At the r²SCAN+U level, LuCrF6 [Imma] shows a magnetic moment of 0.00 μB per formula unit.
According to r²SCAN+U, monoclinic Fe$_3$AgO$_6$ [C2/m, no. 12] has a magnetic moment of 3.0 μB per formula unit.
At the r2SCAN level, orthorhombic Pt$_2$MnMg [Pmmm, no. 47] shows a magnetic moment of 0.00 μB per formula unit.
According to PBEsol, tetragonal TiAlLaBaO$_6$ [P4bm, no. 100] has a magnetic moment of 0.00 μB per formula unit.
At the PBEsol level, orthorhombic CuCo$_2$Ca$_2$O$_5$ [Amm2, no. 38] (remark: another spin order may be lower) shows a magnetic moment of 3.40 μB per formula unit.
At the r2SCAN level, orthorhombic InAg$_2$ [Cmcm, no. 63] shows a magnetic moment of 0.00 μB per formula unit.
According to MS-PBEl, LiCo3C [Pm-3m] has a magnetic moment of 4.61 μB per formula unit.
At the r2SCAN level, Mn5Ge2 [Ibam] shows a magnetic moment of 2.41 μB per formula unit.
At the RPBE level, trigonal Co$_2$MgO$_3$ [P3m1, no. 156] (remark: not the ground state) shows a magnetic moment of 5.89 μB per formula unit.
According to r²SCAN+rVV10, K2BeCl4 [Fd-3m] has a magnetic moment of 0.00 μB per formula unit.
According to r2SCAN, monoclinic SnHf$_{10}$La$_6$Se$_6$S$_{20}$ [C2/m, no. 12] has a magnetic moment of 0.00 μB per formula unit.
According to B3LYP, tetragonal Mn$_3$O$_4$ [I4$_1$/amd, no. 141] (remark: in its own antiferromagnetic order) has a magnetic moment of 0.00 μB per formula unit.